Nb$_6$RhSn (space group Pm-3) / r2SCAN meta-GGA / electric field gradient V$_{zz}$ at Nb -7.44 ×10²¹ V/m² / Nb quadrupolar asymmetry parameter η$_Q$ 0.83 / Nb NQCC (absolute value) 57.5 MHz / highest-frequency Nb NQR line 9.03 MHz / electric field gradient V$_{zz}$ at Rh 0.00 ×10²¹ V/m² / electric field gradient V$_{zz}$ at Sn 0.00 ×10²¹ V/m²